DFT results

1. (001) orthorhombic LaZr2Sn surface (space group Cmcm, No. 63), 8.8 Å slab: hybrid DFT (HSE06) (remark: doubtful: it includes the strain energy of another functional's geometry) surface energy σ 1.44 J/m²
2. (110) cubic Mn2RuSn surface (space group F-43m, No. 216), 6.4 Å slab: DFT-LDA (remark: doubtful: it includes the strain energy of another functional's geometry) surface energy σ 2.33 J/m²
3. SeCl2 (space group P212121), (010) surface: r²SCAN+D4 surface energy σ 0.14 J/m²
4. (110) orthorhombic NiSi surface (space group Pmmn, No. 59), top layer NiSi, then NiSi: DFT (r2SCAN) surface energy σ 0.97 J/m²
5. (11-23) rhombohedral Nb3Mo3AlSn surface (space group R3, No. 146): r²SCAN+rVV10 surface energy σ 2.78 J/m²
6. (211) cubic Ti5Os8Sn3 surface (space group Pm-3m, No. 221): r²SCAN+rVV10 surface energy σ 3.18 J/m²
7. (211) orthorhombic YAlGeO5 surface (space group Pbam, No. 55): DFT (r2SCAN) surface energy σ 1.53 J/m²
8. (021) triclinic V7SbO20 surface (space group P1, No. 1): r²SCAN+rVV10 (remark: may be polar) surface energy σ 0.58 J/m²
9. (013) orthorhombic Rb2GeCl4 surface (space group Pnma, No. 62): r²SCAN+rVV10 surface energy σ 0.23 J/m²
10. (10-11) hexagonal PrPt4B surface (space group P6/mmm, No. 191), top layer half a plane of Pr, then B: DFT (r2SCAN) surface energy σ 1.58 J/m²
11. (0001) hexagonal GdNiP surface (space group P63/mmc, No. 194), top layer half a plane of Gd, then NiP, pattern: 2 of 2 that end so: DFT (r2SCAN) surface energy σ 1.85 J/m²
12. (010) monoclinic Y6N5F surface (space group C2/m, No. 12), 15.5 Å slab: SevenNet-0 (machine-learned potential) surface energy σ 1.90 J/m²
13. (010) orthorhombic UO3 surface (space group Pnma, No. 62), another cut of the same face: DFT (r2SCAN) surface energy σ 0.93 J/m²
14. (101) tetragonal V3Cr2Ga surface (space group P4/mmm, No. 123), top layer 0.5 Cr (out of VCr), then VCr0.5 (out of VCr) and VGa: DFT (r2SCAN) surface energy σ 2.42 J/m²
15. (0001) trigonal Sc4TlPbB6 surface (space group P3m1, No. 156): DFT (r2SCAN) surface energy σ 0.42 J/m²
16. Na4FeO4 (space group P-1), (001) surface, ending in Na over O: r²SCAN+U surface energy σ 0.72 J/m²
17. (110) orthorhombic Ti3AlO surface (space group Cmcm, No. 63), 5.8 Å slab: hybrid DFT (HSE06) (remark: doubtful: it includes the strain energy of another functional's geometry) surface energy σ 2.14 J/m²
18. (10-1) monoclinic ZrSe2S surface (space group P21/m, No. 11), top layer S, then 2 Se: r²SCAN+rVV10 surface energy σ 0.33 J/m²
19. MoRh (space group P4/mmm), (110) surface, 7.7 Å film: PET-OMat-S (machine-learned potential) surface energy σ 2.69 J/m²
20. (40-1) monoclinic V8GaC4 surface (space group C2/m, No. 12): r²SCAN+rVV10 surface energy σ 2.94 J/m²
21. NbIrCu (space group Pnma), (013) surface: DFT (r2SCAN) surface energy σ 2.51 J/m²
22. (21-31) hexagonal Er2Ni12Ge7 surface (space group P-6, No. 174), spin-paired calculation: DFT (r2SCAN) surface energy σ 1.64 J/m²
23. (010) orthorhombic Cs2RbKHf2Mo2N8 surface (space group Pca21, No. 29): DFT (r2SCAN) surface energy σ 1.50 J/m²
24. (001) orthorhombic TiV2Si6 surface (space group C222, No. 21), 12.8 Å slab: SevenNet-l3i5 (machine-learned potential) surface energy σ 1.94 J/m²